{"formula": "As4Bi4CoFe3O24", "sg": "P-1, No. 2", "xc": "r2SCAN+U", "avg. Bader charge (Bi) [e]": 2.24, "avg. Bader charge (Co) [e]": 1.73, "avg. Bader charge (Fe) [e]": 1.97, "avg. Bader charge (As) [e]": 2.84, "avg. Bader charge (O) [e]": -1.16}
{"formula": "CsCl-type thallium bromide", "xc": "r2SCAN + spin-orbit coupling", "valence-band spin splitting [meV]": 0.00, "valence-band spin-splitting constant [eV Å]": 0.00, "conduction-band spin splitting Δc [meV]": 0.00, "k-linear conduction-band spin-splitting coefficient [eV Å]": 0.00}
{"formula": "Cu2RhSr", "sg": "R3m, No. 160", "xc": "DFT (r2SCAN)", "ε2 at 0.5 eV excluding the intraband (Drude) term": 19, "ε2 at 0.75 eV excluding the intraband (Drude) term": 21, "ε2 at 1 eV excluding the intraband (Drude) term": 18, "ε2 at 1.25 eV excluding the intraband (Drude) term": 17, "ε2 at 1.5 eV excluding the intraband (Drude) term": 16, "ε2 at 2 eV excluding the intraband (Drude) term": 15}
{"formula": "In4N5Y", "sg": "I-4m2, No. 119", "xc": "vdW-DF", "formation enthalpy [eV/atom]": -0.39}
{"formula": "CHf2MoN2", "sg": "Imm2, No. 44", "xc": "DFT-PBEsol", "lowest optical phonon frequency at Γ (imaginary shown as negative) [1/cm]": 121.5}
{"formula": "MnSi2Y2", "sg": "C2/m, No. 12", "xc": "DFT (r2SCAN)", "logarithmic volume derivative of the magnetic moment": 0.70, "hydrostatic bulk modulus [GPa]": 86.9}
{"formula": "chromium dihydride (CrH2)", "sg": "I4/mmm, No. 139", "xc": "DFT (r2SCAN)", "G [GPa]": 62.5, "Young's modulus (Y) [GPa]": 155, "Poisson's ratio ν": 0.24, "density ρ [g/cc]": 4.45, "hydrostatic bulk modulus [GPa]": 99.9, "AU": 0.13}
{"formula": "Au3In2Sb2", "sg": "C2/m, No. 12", "xc": "DFT (r2SCAN)", "bulk elastic modulus [GPa]": 75}
{"formula": "Al3LaO7Sr", "sg": "Cmm2, No. 35", "case": "free carriers (electrons)", "xc": "HSE06 + spin-orbit coupling", "maximum power factor divided by relaxation time at 300 K with a Seebeck coefficient magnitude of at least 100 μV/K [×10¹⁰ W/(m K² s)]": 2.8}
{"formula": "CaCd2Sr", "sg": "Fm-3m, No. 225", "xc": "DFT (r2SCAN)", "lowest optical phonon frequency at Γ (imaginary shown as negative) [1/cm]": 57.66, "EPC constant λ": 0.397, "electron mean free path (EMFP) at 300 K [nm]": 7.672}
{"formula": "BGaIr", "sg": "Cmcm, No. 63", "xc": "DFT (r2SCAN)", "unsigned quadrupole coupling constant (QCC) of B [MHz]": 1.09, "frequency of the uppermost B NQR line [MHz]": 0.550}
{"formula": "Gd6O12W", "sg": "R-3, No. 148", "xc": "DFT (r2SCAN)", "formation enthalpy [eV/atom]": -3.52, "experiment": "Gd6O12W (phase not stated): formation enthalpy = -6410.3 kJ/mol (298 K)"}
{"formula": "K2SnSrTe4", "sg": "I-42m, No. 121", "case": "+0.75% uniaxial strain along [100]", "xc": "DFT (r2SCAN)", "unit-cell edge length c [Å]": 8.062, "density ρ [g/cc]": 4.416, "⟨dNN⟩ [Å]": 3.039, "shortest K–neighbor distance in the first coordination shell [Å]": 3.538, "longest K–neighbour distance in the first coordination sphere [Å]": 4.324, "average transverse strain [%]": -0.112}
{"formula": "Cu3Zn3In", "sg": "P4/nmm", "xc": "DFT (r2SCAN)", "density ρ [g/cc]": 8.28, "decomposition energy (negative if stable) [meV atom⁻¹]": 28, "atomization energy per atom [eV/atom]": 2.72, "total DOS at the Fermi energy [per eV per atom]": 0.24}
{"formula": "AgAuBa4O6", "sg": "Cmcm, No. 63", "case": "p-type carriers", "xc": "r2SCAN + spin-orbit coupling", "thermopower at 900 K for a doping level of 1e+18 cm⁻³ [μV K⁻¹]": 704, "thermopower at 900 K for a doping level of 1e+19 cm⁻³ [μV K⁻¹]": 506, "thermopower at 900 K for a doping level of 1e+20 cm⁻³ [μV K⁻¹]": 310, "thermopower at 900 K for a doping level of 1e+21 cm⁻³ [μV K⁻¹]": 129}
{"formula": "C8H11N3O4", "sg": "P21, No. 4", "xc": "r2SCAN+rVV10 shifted to the HSE06 gap", "direct absorption onset at α = 1 μm⁻¹ [eV]": 4.03, "calculated absorption onset energy minus bandgap [eV]": 0.10, "direct absorption onset at α = 10 μm⁻¹ [eV]": 4.03, "direct-transition absorption coefficient α(589 nm) [per μm]": 0.00, "maximum theoretical PV efficiency for a 0.5-micrometer-thick absorber (direct absorption only) [%]": 0.0}
{"formula": "Ce2S6SnTl3", "sg": "C2/m, No. 12", "xc": "r2SCAN+rVV10", "formation enthalpy [eV/atom]": -1.28}
{"formula": "HfNSc", "sg": "P3m1, No. 156", "xc": "DFT (r2SCAN)", "bulk elastic modulus [GPa]": 139}
{"formula": "tetragonal ZnSiAs2(101) with a cubic CdS(110) overlayer", "xc": "r2SCAN+rVV10 with HSE06 band edges", "valence band offset Ev(CdS) − Ev(ZnSiAs2) [eV]": -1.25, "conduction band offset Ec(CdS) − Ec(ZnSiAs2) [eV]": -0.83}
{"formula": "AgI2Tl", "sg": "I4/mcm, No. 140", "case": "free carriers (electrons)", "xc": "r2SCAN + spin-orbit coupling", "thermopower at 300 K for a doping level of 1e+18 cm⁻³ [μV K⁻¹]": -416, "thermopower at 300 K for a doping level of 1e+19 cm⁻³ [μV K⁻¹]": -224, "thermopower at 300 K for a doping level of 1e+20 cm⁻³ [μV K⁻¹]": -76}
{"formula": "RbCsI2O6", "sg": "Pm", "xc": "DFT-PBEsol", "static dielectric constant": 8.3}
{"formula": "Ti2ZrNi", "sg": "P4/mmm", "case": "on the lattice of Ti2NbNi", "xc": "hybrid DFT (HSE06)", "DOS within ~0.2 eV of EF [states/eV per atom]": 0.571, "average vF [10⁵ m/s]": 3.724}
{"formula": "C17H20AlNS", "sg": "P-1, No. 2", "xc": "r2SCAN+rVV10", "unsigned quadrupole coupling constant (QCC) of Al [MHz]": 24.0, "frequency of the uppermost Al NQR line [MHz]": 7.15, "S-site Vzz [×10²¹ V/m²]": 16.5, "EFG asymmetry parameter η at the S site": 0.67, "unsigned quadrupole coupling constant (QCC) of S [MHz]": 27.8, "frequency of the uppermost S NQR line [MHz]": 14.9}
{"formula": "CClPa", "sg": "C2/m, No. 12", "xc": "r2SCAN+rVV10", "bulk layer spacing d [Å]": 9.21, "shortest interlayer contact [Å]": 3.60}